At the PBEsol+DMFT at 600 K with a fixed double counting level, Ti6GeN in R-3m shows a magnetic ions' share of the states at the poorer edge of the gap by DMFT, taken as 0 if there is no gap or a wide band sets it of 0.00 % and an electronic heat capacity coefficient by DMFT of 10.96 mJ/(mol K²).
According to r2SCAN, harmonic, at constant volume, hexagonal Sc2AsTe in P63/mmc has a harmonic heat capacity at 298 K by r2SCAN of 94.0 J/(mol K).
According to PBEsol+DMFT, orthorhombic Ti2WCo3Ge3(010) surface in Amm2 (slab thickness = 5.2 Å) has an electronic heat capacity coefficient γ of 47.763 mJ/(mol K²).
At the r2SCAN+rVV10 level, rhombohedral Cm2AsSe in R-3m shows an energy above hull of 0.0 meV/atom, a cohesive energy of 5.34 eV/atom, a states at Fermi level of 0.41 per eV per atom, an unenhanced Sommerfeld coefficient of 1.17 ×10⁻⁴ k_B/K per atom, a density of 10.59 g/cm³ and a net moment of 0.00 μB per formula unit.
At the PBEsol+DMFT level, cubic Hf2Co6B in Fm-3m shows an electronic heat capacity coefficient γ of 32.535 mJ/(mol K²).
At the r2SCAN+rVV10 level, orthorhombic BiSn2Te4 in Fdd2 shows an energy above hull of 76 meV/atom, a cohesive energy of 2.97 eV/atom, a states at Fermi level of 0.32 per eV per atom, an unenhanced Sommerfeld coefficient of 5.25 mJ/(mol K²), a density of 6.60 g/cm³ and a formation energy with spin-orbit coupling of -0.159 eV/atom.
According to r2SCAN, harmonic, MgInF5 in C2/c has a ratio of the lowest phonon gap's upper edge to its lower (1 if there is no gap) by r2SCAN of 1, a zero-point energy by r2SCAN of 53.2 meV per atom and a vibrational entropy at 298 K by r2SCAN of 167.3 J/(mol K).
According to r2SCAN meta-GGA, tetragonal Ca2CoPdN in P4/mmm has an energy above hull of 42 meV/atom, a cohesive energy of 4.22 eV/atom, a states at Fermi level of 0.08 per eV per atom, an unenhanced Sommerfeld coefficient of 0.95 mJ/(mol K²) and a density of 4.89 g/cm³.
According to r2SCAN meta-GGA, tetragonal In4P2AsSb in P-4m2 has a lowest optical phonon at the zone centre (negative if imaginary) of 42.27 cm⁻¹, a mean linear thermal expansion coefficient at 300 K of 5.488 10⁻⁶/K, a mean Grüneisen parameter at 300 K of 0.696, a heat capacity at constant pressure at 300 K of 187.44 J/(mol K) and an entropy at 298.15 K of 291.36 J/(mol K).
According to r2SCAN meta-GGA, L21 Ni2ZrAl has a superconducting gap of 1.1 meV, a gap spread of 43 %, a London penetration depth of 62 nm, a coherence length of 37 nm, a Sommerfeld coefficient with phonon enhancement of 15 mJ/(K² mol of formula units) and a states of both spins at Fermi level of 0.76 per eV per atom. As measured, it has a Sommerfeld coefficient of 13.668 mJ/(mol K²) (Heusler).
At the PBEsol+DMFT level, trigonal VSnS2Se2 in P-3m1 (same cell size and shape as NbSnS2Se2) shows an electronic heat capacity coefficient γ of 29.100 mJ/(mol K²).
According to r2SCAN meta-GGA, monoclinic AgCu3Se2 in C2/m has an energy above hull of 64 meV/atom, a cohesive energy of 3.36 eV/atom, a states at Fermi level of 0.03 per eV per atom, an unenhanced Sommerfeld coefficient of 0.42 mJ/(mol K²) and a density of 7.31 g/cm³.
At the PBEsol+DMFT level, Nb4Co3 in P6/mmm shows an electronic heat capacity coefficient γ of 18.942 mJ/(mol K²).
At the r2SCAN meta-GGA level, tetragonal MnCo2Pt9 in P4/mmm shows an energy above hull of 0.0 meV/atom, a cohesive energy of 5.58 eV/atom, a states at Fermi level of 0.80 per eV per atom, an unenhanced Sommerfeld coefficient of 22.8 mJ/(mol K²), a density of 18.21 g/cm³ and a formation energy with spin-orbit coupling of -0.242 eV/atom.
According to r2SCAN, harmonic, at constant volume, orthorhombic ScHf3N4 in Cmmm (element: Sc) has a harmonic heat capacity at 298 K by r2SCAN of 156.0 J/(mol K).
At the r2SCAN+rVV10 level, tetragonal ZnIn2SnSb4 in I-42m shows a vibrational entropy (50 K) of 63.2 J/(mol K), a vibrational entropy (100 K) of 146.4 J/(mol K), a vibrational entropy (200 K) of 264.8 J/(mol K), a vibrational entropy (298 K) of 340.0 J/(mol K), a vibrational entropy (600 K) of 476.8 J/(mol K) and a vibrational entropy (1000 K) of 578.4 J/(mol K).